Computed values

SrMg5Sn2 in #71 / r²SCAN / colour CIELAB (L*): 81 / colour CIELAB (a*): 2 / colour CIELAB (b*): -5 / colour CIELAB (C*): 5
AgAlP2Se6 in #5 / r2SCAN and r2SCAN+rVV10 / static permittivity: 11.3
BaSrPdO3 in #12, n-type conduction / r2SCAN + SOC (remark: The undoped crystal's own electrons and holes change the coefficient by 10 μV/K or more up to 10¹⁹ per cm³ at 600 K and up to 10¹⁹ at 900 K, and the second set's often at heavier doping and lower temperature too. Those values hang on the gap, and on giving electrons and holes the same relaxation time. r2SCAN usually makes a gap too narrow. HSE06 gives these bands a gap of 2.01 eV) / Seebeck coefficient at 900 K (doping 1e+18 per cm³): -275 μV/K / Seebeck coefficient at 900 K (doping 1e+19 per cm³): -314 μV/K / Seebeck coefficient at 900 K (doping 1e+20 per cm³): -299 μV/K / Seebeck coefficient at 900 K (doping 1e+21 per cm³): -116 μV/K
La3Ag in Imm2 / r²SCAN / resistivity times mean free path along worst axis: 29.7 ×10⁻¹⁶ Ω m²
NaAu3Ge in #205, H_i / r²SCAN / binding energy of one added H atom: -0.77 eV / volume that one added H atom takes up: 4.7 Å³ / change of the cell's net moment with one H atom added: 0.00 μB
CsGa3 in I-4m2, at 300 K / r²SCAN / frequency below which heat is carried (50%): 33 cm-1 / frequency below which heat is carried (90%): 80 cm-1
Ti2GaSi3 in #38 / r²SCAN / mean interband ε2 from 800 to 2500 nm: 27
Cd2Sn2AsP3 in #5 / r2SCAN+rVV10 and r2SCAN (remark: signs depend on the cell's orientation) / piezoelectric stress coefficient (e14): 0.01 C/m² / piezoelectric stress coefficient (e16): 0.05 C/m² / piezoelectric stress coefficient (e21): 0.07 C/m² / piezoelectric stress coefficient (e22): 0.01 C/m² / piezoelectric stress coefficient (e23): -0.12 C/m² / piezoelectric stress coefficient (e25): -0.05 C/m²
GeSb4Te6S in #164, (0001) face, terminated by Te over Sb and Te and, on the other side, terminated by Te over Sb and S / r2SCAN+rVV10 / mean surface energy: 0.16 J/m² / cleavage energy: 20.3 meV/Å² / mean tensile surface stress averaged over directions: 0.1 N/m
Ba4Se3 in #166 / r2SCAN+rVV10 (remark: metallic, and in good metals electrons carry most of the heat) / bulk over shear modulus: 2.81 / longitudinal sound speed: 3.00 km/s / transverse sound speed: 1.47 km/s / mean sound speed: 1.66 km/s / Debye temperature: 143 K / minimum lattice thermal conductivity: 0.28 W/(m K)
Ba4TeSeS2 in #10 / r2SCAN+rVV10 shifted to the HSE06 gap / calculated onset above band gap: 0.31 eV / onset of direct absorption at 10 per μm: 3.12 eV / direct absorption at 589 nm: 0.00 per μm / efficiency of an ideal solar cell 0.5 μm thick by direct absorption: 7.4 %
LaIrInGa4 in #123 / r²SCAN / energy of formation: -0.58 eV/atom
YCrGeO5 in #55 / r2SCAN+U / electron mass (along b): 0.80 m_e / electron mass (along c): 1.6 m_e / electron mass (along a): 1.8 m_e
Ti2Rh3Zn in #123 / r²SCAN / field gradient Vzz (Ti): 1.42 ×10²¹ V/m² / field gradient's asymmetry (Ti): 0.00 / quadrupole coupling size (Ti): 8.46 MHz / highest NQR line (Ti): 1.81 MHz / field gradient Vzz (Zn): -0.97 ×10²¹ V/m² / field gradient's asymmetry (Zn): 0.00
Hf3MoN4 in #25 / PBEsol / lowest optical phonon at the zone centre (negative if imaginary): 118.1 cm⁻¹
Li2Hf6Os5Cu2Sb6 in #5, (001) face / r²SCAN / surface energy: 1.59 J/m2